Computed values

According to r2SCAN with HSE06 band edges, S<sub>P</sub> in barium phosphide (BaP<sub>10</sub>) in #36 (4a site (0, 0.19, 0.58), most favorable growth conditions for the defect) (remark: further charges may be stable) has an E<sub>f</sub>(q = +1, E<sub>F</sub> = E<sub>VBM</sub>) of -0.15 eV, an E<sub>f</sub>(q = 0, E<sub>F</sub> = E<sub>VBM</sub>) of 1.23 eV and an E<sub>f</sub>(q = -1, E<sub>F</sub> = E<sub>VBM</sub>) of 2.50 eV.

At the rev-vdW-DF2 level, the Ti-Ir-Zn compound Ti<sub>5</sub>Ir<sub>6</sub>Zn in #12 shows a D(E) averaged from about 0.4 eV below to about 0.4 eV above E<sub>F</sub> of 0.678 states/eV per atom.

At the r2SCAN with HSE06 band edges level, the Cu/CdSe(000-1) interface (remark: this method failed a lab check: a barrier's change between two contacts on one III–V crystal; this method failed a lab check: a barrier's change between two nitrides or other such compounds on Si or Ge) shows a φ<sub>Bn</sub> of -0.148 eV and a φ<sub>Bp</sub> of 1.56 eV. Measurements on Cu on CdSe find a Schottky barrier for electrons of 0.33 eV (298 K, vacuum-cleaved surface, photoresponse).

At the r2SCAN with HSE06 band edges level, interstitial Dy in Dy2ZnS4 in Pnma (remark: further charges may be stable; 4f levels left out) shows a (+3/+2) triple donor level above the valence band of 2.12 eV, a (+3/+2) triple donor level below the conduction band of 1.21 eV, a (+2/+1) double donor level above the valence band of 2.56 eV and a (+2/+1) double donor level below the conduction band of 0.76 eV.

At the r2SCAN+D3(BJ) level, Re<sub>2</sub>TiS<sub>4</sub>Se<sub>2</sub> in #156 shows a D(E) averaged from about 0.2 eV below to about 0.2 eV above E<sub>F</sub> of 0.540 states/eV per atom.

At the DFT (r2SCAN) level, Y<sub>2</sub>CF<sub>2</sub> in #164 shows an electron Fröhlich parameter α<sub>e</sub> of 1.54, a stabilisation energy of the electron polaron of 97 meV, an electron polaron effective mass of 0.80 m_0 and an effective longitudinal optical phonon frequency of 62 meV.

According to DFT (r2SCAN), TlGeRuO<sub>6</sub> in #149 has a largest on-site spin moment (sphere-integrated) of 1.48 μB.

At the DFT (r2SCAN) level, the Sr-Pd-Au-Ga compound SrPdAuGa<sub>2</sub> in #119 shows a palladium 4d occupation number per atom of 9.4, an occupied Pd 4d band center relative to the Fermi level of -3.09 eV, a gold 5d occupation number per atom of 9.6, an occupied Au 5d band center relative to the Fermi level of -5.11 eV, a gallium 4s occupation number per atom of 1.3 and an occupied Ga 4s band center relative to the Fermi level of -6.54 eV.